[r²SCAN] SrHg₃(10-10) slab in No. 194, Sr termination above Hg: scalar surface stress ½ Tr f (positive if tensile) = -0.1 N/m